Within r²SCAN, against HSE06's band edges, the point defect Al_Ta in Li₈TaNb₇O₂₄ [#146] is found to have a defect's donor level, below the conduction-band bottom of 3.52 eV, a defect's acceptor level, above the valence-band top of 1.52 eV, a defect's deepest level, from the nearer band edge of 1.52 eV, a peak of the defect's emission of 1.81 eV and a defect's classical barrier to capture of 0.56 eV.
molybdenum(III) oxide [#167] (temperature: 300) was studied in HSE06, where its share of the heat-carrying phonons' scattering that is by four-phonon collisions at 300 K by the Boltzmann equation in HSE06 equals 0.8 % and its free path beyond which half of the heat is carried at 300 K by the Boltzmann equation in HSE06 equals 87.6 nm.